Computed values

compound, symmetry, functional, result
GaZnAg₆, #2, r2SCAN meta-GGA, zinc electric field gradient (Vzz) 5.71 ×10²¹ V/m²; EFG asymmetry (Zn) 0.02; magnitude of CQ(Zn) 16.8 MHz; highest Zn NQR frequency 5.05 MHz; gallium electric field gradient (Vzz) 8.70 ×10²¹ V/m²; EFG asymmetry (Ga) 0.03
CrO₃, #62, r²SCAN+rVV10, chromium electric field gradient (Vzz) -3.93 ×10²¹ V/m²; EFG asymmetry (Cr) 0.19; magnitude of CQ(Cr) 14.2 MHz; highest Cr NQR frequency 7.16 MHz
Rh₂TiSc, #123, r2SCAN meta-GGA, scandium electric field gradient (Vzz) 1.34 ×10²¹ V/m²; EFG asymmetry (Sc) 0.00; magnitude of CQ(Sc) 7.11 MHz; highest Sc NQR frequency 1.52 MHz; titanium electric field gradient (Vzz) -0.53 ×10²¹ V/m²; EFG asymmetry (Ti) 0.00
Rh₅ZnS₈, #216, r2SCAN meta-GGA, zinc electric field gradient (Vzz) 0.00 ×10²¹ V/m²
Al₃EuCaO₇, #4, r2SCAN meta-GGA, calcium electric field gradient (Vzz) -4.03 ×10²¹ V/m²; EFG asymmetry (Ca) 0.27; magnitude of CQ(Ca) 3.97 MHz; highest Ca NQR frequency 0.845 MHz
Mn(NH₂SO₃)₂·4H₂O, #14, r²SCAN+U+rVV10, nitrogen electric field gradient (Vzz) -7.95 ×10²¹ V/m²; EFG asymmetry (N) 0.46; magnitude of CQ(N) 3.93 MHz; highest N NQR frequency 3.40 MHz; manganese electric field gradient (Vzz) -2.40 ×10²¹ V/m²; EFG asymmetry (Mn) 1
C₁₅H₁₁NO₄, #2, r²SCAN+rVV10, nitrogen electric field gradient (Vzz) 2.58 ×10²¹ V/m²; EFG asymmetry (N) 0.17; magnitude of CQ(N) 1.28 MHz; highest N NQR frequency 1.01 MHz
Cu2(HF)2(HF2)F2, C2/c, r²SCAN+U, copper electric field gradient (Vzz) -9.96 ×10²¹ V/m²; EFG asymmetry (Cu) 0.31; magnitude of CQ(Cu) 53.0 MHz; highest Cu NQR frequency 26.9 MHz
Hf4C3S, P63/mmc, r2SCAN meta-GGA, sulfur electric field gradient (Vzz) 3.53 ×10²¹ V/m²; EFG asymmetry (S) 0.00; magnitude of CQ(S) 5.93 MHz; highest S NQR frequency 2.96 MHz
Al₄AgPd₃Y₂, #115, r2SCAN meta-GGA, yttrium electric field gradient (Vzz) 4.02 ×10²¹ V/m²; EFG asymmetry (Y) 0.09
Sc5Rh2In4, Pbam, r2SCAN meta-GGA, rhodium electric field gradient (Vzz) 11.3 ×10²¹ V/m²; EFG asymmetry (Rh) 0.62
Sn₂Rh₃Ca, #183, r2SCAN meta-GGA, tin electric field gradient (Vzz) -19.0 ×10²¹ V/m²; EFG asymmetry (Sn) 0.00